Simulation summary

r2SCAN run on Co2Pd [I4/mmm] finished: unit cell volume (Z = 2) = 73.98 Å³
r2SCAN run on Ba3FeNb2O9 [P-3m1] finished: unit cell volume (Z = 1) = 205.3 Å³
rev-vdW-DF2 run on tetragonal thallium monoselenide finished: unit cell volume (16 atoms) = 470.0 Å³
HSE06+D3(BJ) run on trigonal PtZrS₃Te [P3m1, no. 156] finished: unit cell volume = 127.8 Å³, number of formula units Z = 1
PBEsol run on LaPtGa3 [I4mm] finished: unit cell volume (10 atoms) = 196.1 Å³
r2SCAN+rVV10 run on Mg2Cd3S5 [Imm2] finished: unit cell volume = 479.2 Å³, number of atoms in the cell = 20
LAK run on Co [Fm-3m] finished: unit cell volume (4 atoms) = 46.26 Å³, volume per atom = 11.56 Å³
HSE06 run on orthorhombic Cu₂CaO₃ [Pmmn, no. 59] finished: unit cell volume = 148.5 Å³, number of atoms in the cell = 12
r2SCAN run on orthorhombic ZrAgCsSe₂S [Cmcm, no. 63] finished: unit cell volume = 656.6 Å³, number of formula units Z = 4, volume per atom = 27.36 Å³
PET-MAD-S 1.6 (machine-learned potential) run on hexagonal AlSc₂ [P6₃/mmc, no. 194] finished: unit cell volume = 127.7 Å³, number of formula units Z = 2
r2SCAN run on tetragonal Rh₂Ni₅Co [I4/mmm, no. 139] finished: unit cell volume (Z = 2) = 185.0 Å³
PBEsol run on Hf3AlN [Cmcm] finished: unit cell volume = 327.0 Å³, number of formula units Z = 4
PBE run on tetragonal Au₂Zr [I4/mmm, no. 139] finished: unit cell volume (Z = 2) = 114.4 Å³
BLYP run on theta-tantalum nitride [P6̄m2, no. 187] finished: unit cell volume = 22.55 Å³, number of formula units Z = 1
r2SCAN run on orthorhombic MgCaB₁₄ [Imma, no. 74] finished: unit cell volume = 520.3 Å³, number of formula units Z = 4
r2SCAN run on tetragonal Zn₃Cu₄ [I4/mmm, no. 139] finished: unit cell volume (14 atoms) = 174.0 Å³